Simulation summary

We ran r2SCAN on schafarzikite-type MgSb₂O₄ and found that its electronic part of the relative permittivity (εel) is 4.20, its ionic dielectric constant is 4.86, its refractive index n is 2.05, its optical anisotropy Δn is 0.081, its sub-bandgap reflectance is 0.119 and its optical polarizability is 13.3 Å³ per formula unit.
When Ag1 Cu2 Se4 Ta1 (P4̄2m) is calculated with r2SCAN and r2SCAN+rVV10, the electronic part of the relative permittivity (εel) is 6.22, the ionic dielectric constant is 0.32, the refractive index n is 2.49, the optical anisotropy Δn is 0.121, the sub-bandgap reflectance is 0.183 and the optical polarizability is 29.3 Å³ per formula unit.
We ran r2SCAN+U and HSE06 on F5 Mn1 V1 (C2/c) and found that its electronic part of the relative permittivity (εel) is 2.34, its ionic dielectric constant is 6.21, its refractive index n is 1.53, its optical anisotropy Δn is 0.081, its sub-bandgap reflectance is 0.044 and its optical polarizability is 6.86 Å³ per formula unit.
We ran HSE06 on C₈H₂₀BNaO₄ (P2₁2₁2) and found that its electronic part of the relative permittivity (εel) is 2.08, its refractive index n is 1.44, its optical anisotropy Δn is 0.036, its sub-bandgap reflectance is 0.033 and its optical polarizability is 19.7 Å³ per formula unit.
When Be1 Cd1 O2 (I4̄2d) is calculated with HSE06, the electronic part of the relative permittivity (εel) is 3.96, the refractive index n is 1.99, the optical anisotropy Δn is 0.025, the sub-bandgap reflectance is 0.110 and the optical polarizability is 4.91 Å³ per formula unit.
We ran HSE06 on Sr3WO6 (P21/c) and found that its electronic part of the relative permittivity (εel) is 3.73, its refractive index n is 1.93, its optical anisotropy Δn is 0.025, its sub-bandgap reflectance is 0.101 and its optical polarizability is 16.8 Å³ per formula unit.
When Gd3 Lu5 O12 (P1) is calculated with r2SCAN and HSE06, the electronic part of the relative permittivity (εel) is 3.68, the ionic dielectric constant is 9.46, the refractive index n is 1.92, the optical anisotropy Δn is 0.001, the sub-bandgap reflectance is 0.099 and the optical polarizability is 32.8 Å³ per formula unit.
When F4 Mn1 V1 (Cmmm) is calculated with r2SCAN+U and HSE06, the electronic part of the relative permittivity (εel) is 2.34, the ionic dielectric constant is 3.17, the refractive index n is 1.53, the optical anisotropy Δn is 0.020, the sub-bandgap reflectance is 0.044 and the optical polarizability is 5.68 Å³ per formula unit.
We ran r2SCAN on Ag1 As1 O5 Sn1 (C2/c) and found that its electronic part of the relative permittivity (εel) is 3.84, its ionic dielectric constant is 6.32, its refractive index n is 1.96, its optical anisotropy Δn is 0.050, its sub-bandgap reflectance is 0.105 and its optical polarizability is 12.2 Å³ per formula unit.
When LaPd2F11 (I4/mcm) is calculated with HSE06, the electronic part of the relative permittivity (εel) is 2.85, the refractive index n is 1.69, the optical anisotropy Δn is 0.061, the sub-bandgap reflectance is 0.066 and the optical polarizability is 18.9 Å³ per formula unit.
We ran HSE06 on Li1 O4 P1 Sr1 (P6₁) and found that its electronic part of the relative permittivity (εel) is 2.56, its refractive index n is 1.60, its optical anisotropy Δn is 0.008, its sub-bandgap reflectance is 0.053 and its optical polarizability is 7.23 Å³ per formula unit.
We ran HSEsol on Hg1 Na2 S4 Sn1 (I4̄) and found that its electronic part of the relative permittivity (εel) is 4.43, its lowest optical phonon frequency at Γ is 52 cm⁻¹ and its maximum phonon frequency ω_max at Γ (with NAC) is 384 cm⁻¹.